Simulation summary

Q: What does r2SCAN meta-GGA give for MgHfZr2N (P4/mmm)?
A: The absorption cross section per unit volume of a small sphere in water from 400 to 700 nm is 15 μm²/μm³ and the absorption cross section per unit volume of a small sphere in water from 700 to 1350 nm is 5.7 μm²/μm³.

Q: What does r2SCAN meta-GGA give for Sr2Pt2Cu (Immm)?
A: The absorption cross section per unit volume of a small sphere in water from 400 to 700 nm is 19 μm²/μm³ and the absorption cross section per unit volume of a small sphere in water from 700 to 1350 nm is 8.4 μm²/μm³.